Calculated properties

compound, space group, case, method, static εr, experiment
Ba3ZnIrO6, C2/c, -, PBEsol+U, 18, -
BaLaAgS3, Cmcm, -, GGA-PBEsol, 16, -
ZnMg₂Sb₂, #156, -, r²SCAN, 34, -
Ag₄Ba₄Si₂Te₉, #55, -, r²SCAN and r²SCAN+rVV10, 15, -
ilmenite-type SnMnO₃, #148, -, r²SCAN+U and HSE06, 12, -
SrZn(AsO4)(OH), P212121, -, r²SCAN, 10, -
CoRb₂Cl₄, #62, -, r²SCAN+U+rVV10 and HSE06, 8, -
Föppl-structure LiO, -, shear strain of +1.5% between the [0001] and [11-20] directions, r²SCAN, 9, -
ordered Cd₀.₅Zn₀.₅Se₀.₂₅S₀.₇₅, #5, -, r²SCAN, 9, -
ordered PbZr₀.₇₅Ti₀.₂₅O₃, #8, -, r²SCAN, 54, "PbZr0.75Ti0.25O3 (alloy): static permittivity 380 (ceramic, doped with 1 mol% Nb2O5)"
ordered Mg₀.₄Cd₀.₂Hg₀.₂Zn₀.₂S, #8, -, r²SCAN, 9, -
V₄SnS₈, #216, -, r²SCAN+U and PBEsol+U, 13, -
Cu₂O₃H₃Cl, #11, -, r²SCAN+rVV10 and HSE06, 7, -
LaSeO₃F, #2, -, r²SCAN, 9, -
BaZnFeF7, P21/c, -, r²SCAN+U and HSE06, 10, -
K2NiF4-type Ca₂SiO₄, -, -, r²SCAN0, 14, -
zinc blende MnSe, -, -, r²SCAN and HSE06, 8, "MnSe (α, Fm-3m): static permittivity 22.6 (infrared reflectivity dispersion analysis)"
CAs2O5, P1, -, r²SCAN and r²SCAN+rVV10, 7, -